SrLaAuSe2S (Cmcm)
functional: r²SCAN+rVV10
electron density of states mass: 0.27 m_e
effective density of conduction states at 300 K: 3.4e+18 per cm³
distance to the next conduction band: 0.46 eV
hole mass: 0.87 m_e
hole density of states mass: 0.97 m_e
effective density of valence states at 300 K: 2.4e+19 per cm³

Rb2MgAlGe2 (P-4m2, No. 115)
functional: GGA-PBEsol
magnetic moment: 0.00 μB/atom

tetragonal thallium indium ditelluride (I4/mcm, No. 140)
functional: r²SCAN+rVV10
electron effective mass: 0.20 m_e

Mg4Rh2PtAu (R-3m, No. 166)
functional: DFT-LDA
remark: doubtful: it includes the strain energy of another functional's geometry
formation energy: -0.64 eV/atom

Al2CO (aluminum monoxycarbide) (P-4m2, No. 115), absolute temperature 300 K
functional: r²SCAN
cubic forces at classical thermal displacements percent of harmonic: 14
four phonon percent of heat carrying phonons scattering: 6
tunnelling percent of conductivity: 0.00

Ba2Si5N8 (Pmn2_1, No. 31), nickel replacing silicon, 4b lattice site, (x, y, z) = (0.25, 0.66, 0.19), growth limit where this defect forms most easily
functional: r²SCAN with HSE06 band edges
remark: further charges may be stable
formation energy with Fermi level at valence band top (charge 0): 4.00 eV
formation energy with Fermi level at valence band top (charge -1): 4.97 eV
formation energy with Fermi level at valence band top (charge -2): 7.36 eV
formation energy with Fermi level at valence band top (charge -3): 11.37 eV
formation energy with Fermi level at valence band top (charge -4): 16.39 eV

ThCr2Ge2 (I4/mmm)
functional: r²SCAN
log moment slope with log volume: 0.67
hydrostatic bulk modulus: 108 GPa

CaMn2Bi2 (P-3m1, No. 164)
functional: r²SCAN+rVV10
quadrupole coupling size (Mn): 9.64 MHz
highest NQR line (Mn): 2.89 MHz
field gradient Vzz (Bi): -0.159 ×10²¹ V/m²
field gradient's asymmetry (Bi): 0.00
quadrupole coupling size (Bi): 1.63 MHz
highest NQR line (Bi): 0.271 MHz

ScO2 (scandium dioxide) (C2/m, No. 12), nitrogen replacing oxygen, chemical potentials from equilibrium with the compound's decomposition products, position 4i, (x, y, z) = (0.4, 0, 0.55)
functional: r²SCAN with HSE06 band edges
remark: further charges may be stable
formation energy with Fermi level in mid gap: 4.04 eV

TaAl2Cu (P4/mmm, No. 123)
functional: SevenNet-l3i5 (machine-learned potential)
shear modulus (Hill average): 50.28 GPa
Young's modulus (Hill average): 135.5 GPa
elastic constant C11: 195.5 GPa
elastic constant C12: 128.1 GPa
elastic constant C13: 119.2 GPa
elastic constant C33: 211.3 GPa

TaRuIrPt (Pmmm, No. 47)
functional: r²SCAN
elastic constant (C44): 228 GPa
elastic constant (C55): 242 GPa
elastic constant (C66): 253 GPa

Cs2MnSnS4 (Fddd, No. 70)
functional: HSE
calculated band gap: 3.16 eV

W2Rh9Ga (P4/mmm, No. 123)
functional: r²SCAN
interband ε2 (0.5 eV): 43
interband ε2 (0.75 eV): 45
interband ε2 (1 eV): 57
interband ε2 (1.25 eV): 57
interband ε2 (1.5 eV): 54
interband ε2 (2 eV): 46

Sr4SnS5 (I4)
functional: r²SCAN+rVV10 and r²SCAN
largest longitudinal e: 0.18 C/m²
largest longitudinal d: 2.3 pC/N
largest shear d: 5.9 pC/N
size of hydrostatic d: 1.8 pC/N
largest longitudinal g: 14.7 mV m/N
largest thickness coupling k2: 0.2 %

LaAuZn2In (I-4m2, No. 119)
functional: r²SCAN
remark: metallic, and in good metals electrons carry most of the heat
bulk over shear modulus: 2.97
longitudinal sound speed: 3.63 km/s
transverse sound speed: 1.75 km/s
mean sound speed: 1.97 km/s
Debye temperature: 211 K
minimum lattice thermal conductivity: 0.52 W/(m K)

NbTeBr3 (P2/c, No. 13)
functional: HSE
calculated least direct gap: 1.68 eV
calculated band gap with spin-orbit coupling: 1.54 eV
calculated least direct gap with spin-orbit coupling: 1.66 eV

Cd(C2H6OS)2(SCN)2 (P-1)
functional: r²SCAN+rVV10 and r²SCAN
electron Frohlich coupling: 5.63
mean longitudinal polar phonon: 24 meV

ScMgIrPd (P4mm, No. 99)
functional: r²SCAN
mean Bader basin volume (Sc): 9.8 Å³
mean Bader basin volume (Mg): 5.3 Å³
mean Bader basin volume (Ir): 25.7 Å³
mean Bader basin volume (Pd): 23.8 Å³

Cu3O2(AsF6) (C2/m)
functional: r²SCAN+U+rVV10
magnetic moment: 0.17 μB/atom

YNb2O5N (P1, No. 1)
functional: r²SCAN
calculated least direct gap: 3.00 eV

BaCaWF7 (P2_1/c, No. 14)
functional: r²SCAN+U
field gradient Vzz (Ba): 5.89 ×10²¹ V/m²
field gradient's asymmetry (Ba): 0.79
quadrupole coupling size (Ba): 33.6 MHz
highest NQR line (Ba): 18.5 MHz
field gradient Vzz (Ca): 1.58 ×10²¹ V/m²
field gradient's asymmetry (Ca): 0.69

NiIrO4 (I4_1md, No. 109)
functional: r²SCAN+U
shear modulus: 89.5 GPa
Young's modulus: 234 GPa
Poisson ratio: 0.31
density: 8.63 g/cm³
hydrostatic bulk modulus: 200 GPa
universal anisotropy index: 2.4

V2SiO4 (Pnma, No. 62)
functional: HSE
calculated band gap: 3.01 eV

Ta4NbRu5 (P4/mmm, No. 123)
functional: r²SCAN
interband ε2 (0.5 eV): 92
interband ε2 (0.75 eV): 41
interband ε2 (1 eV): 32
interband ε2 (1.25 eV): 27
interband ε2 (1.5 eV): 24
interband ε2 (2 eV): 23